DFT results

At the rev-vdW-DF2 level, Zn$_{2}$AsPSe$_{6}$ [P31m] shows a unit cell volume of 235.1 Å³, a number of atoms in the cell of 10 and a volume per atom of 23.51 Å³.
At the PBEsol level, ZB InP shows a unit cell volume (8 atoms) of 203.4 Å³.
At the HISS+SOC level, Hf3TaN [Pm-3m] shows a unit cell volume of 87.75 Å³, a number of formula units Z of 1 and a volume per atom of 17.55 Å³.
According to r2SCAN+rVV10, BaSnP2Se6 [P21] has a unit cell volume (20 atoms) of 550.0 Å³.
According to r2SCAN+U+rVV10, Rb$_{3}$Mn$_{2}$GeCl$_{9}$ [P-3m1] has a unit cell volume of 395.7 Å³ and a number of atoms in the cell of 15.
According to r2SCAN+D4, triclinic AlSO2Cl3 [#2] has a unit cell volume (Z = 2) of 312.6 Å³.
According to SevenNet-0+D3(BJ) (machine-learned potential), ordered Ta$_{0.5}$Nb$_{0.5}$P [Imm2] has a unit cell volume (8 atoms) of 124.6 Å³ and a volume per atom of 15.57 Å³.
At the optB86b-vdW level, W$_{2}$Se$_{3}$S [P-6m2] shows a unit cell volume of 239.3 Å³ and a number of formula units Z of 2.